DFT results

1. C7H6N2S2 in P21/c: HSE06 hybrid DFT computed least direct gap 3.57 eV, computed band gap with spin-orbit coupling 3.50 eV
2. MgHgSn2P4 in I-4: r2SCAN+rVV10 gap slope with pressure 82.1 meV/GPa, computed gap slope with log volume -5.47 eV, computed least direct gap slope with log volume -5.47 eV, hydrostatic bulk modulus 66.6 GPa
3. Y5Zr in Cm: r2SCAN meta-GGA field gradient Vzz (Zr) -4.93 ×10²¹ V/m², field gradient's asymmetry (Zr) 0.96, quadrupole coupling size (Zr) 21.0 MHz, highest NQR line (Zr) 5.58 MHz
4. cubic scandium oxide in Ia3̄, tantalum interstitial, in the growth that favours it most: r2SCAN with HSE06 band edges formation energy with Fermi level at valence band top (charge +5) -10.83 eV, formation energy with Fermi level at valence band top (charge +4) -8.29 eV, formation energy with Fermi level at valence band top (charge +3) -5.10 eV, formation energy with Fermi level at valence band top (charge 0) 6.16 eV